DFT-r2SCAN predicts that Ga5Mg4 [C2/m, monoclinic] has a V/N of 19.1 A^3/atom.
DFT-HSE06 gives Se at the O position in Al–O glass (40 at.% Al and 60 at.% O) (remark: this method failed its lab check; a learned potential made the glass) a standard deviation of the thermodynamic transition level ε(+2/+1) with respect to the VBM, over sites of 0.37 eV, a standard deviation of the thermodynamic transition level ε(+1/0) with respect to the VBM, over sites of 0.28 eV and a standard deviation of the thermodynamic transition level ε(+2/0) with respect to the VBM, over sites of 0.32 eV.